Computed values

| Crystal | Symmetry | System | Theory | Remark | Result |
|---|---|---|---|---|---|
| Ce2 Cu4 Ge4 Sr1 | Immm, orthorhombic | - | r2SCAN+rVV10 | the magnetic order is undecided | highest magnetic moment on any atom 0.73 μ_B; μ_0M_s 0.00 T; magnitude of the spin polarization at the Fermi level 0.00 %; FM stabilisation energy against the most favourable competing order -3 meV per magnetic atom |
| Hf3TiO8 | P-1 | neutral Hf vacancy, site 2i at 0.22 0.29 0.48, Hf-rich | r2SCAN | - | formation energy before relaxation 18.86 eV |
| Ag1 Se3 Te1 | C2/m, monoclinic | - | HSE06 + spin-orbit coupling | - | intrinsic σ/τ at 300 K 0.091 ×10¹⁸ per Ω m s; intrinsic σ/τ at 600 K 1.2 ×10¹⁸ per Ω m s; intrinsic σ/τ at 900 K 3.5 ×10¹⁸ per Ω m s |
| Sr6TeSe5 | C2/m | at 600 K | r2SCAN+rVV10 | - | intragranular κ_lat along the a axis (grain size 100 nm) 2.8 W/(m K); intragranular κ_lat along the b axis (grain size 100 nm) 2.5 W/(m K); lattice thermal conductivity along the c axis within a single 100 nm grain 2.8 W/(m K) |
| InGaO3(11-20) on top of AgBr(100) | - | - | r2SCAN+rVV10 | - | separation work 0.961 J/m2; closest atomic contact across the interface 2.42 angstrom; interface dipole -0.0775 eV |
| ordered Ga0.5Al0.5N | Pna21, orthorhombic | - | HSE06 | - | calculated bandgap energy 4.44 eV |
| ordered Ta0.5Nb0.5Co2 | F-43m, cubic | - | r2SCAN + spin-orbit coupling | - | local orbital moment on Ta for spin quantisation along the a axis -0.030 μ_B; local orbital moment on Co for spin quantisation along the a axis 0.087 μ_B |
| Ag1 La3 Mg2 | P4/mmm, tetragonal | - | r2SCAN | - | stiffness coefficient c11 57.0 GPa; stiffness coefficient c12 34.4 GPa; stiffness coefficient c13 32.0 GPa; stiffness coefficient c33 47.7 GPa; stiffness coefficient c44 27.5 GPa; stiffness coefficient c66 35.7 GPa |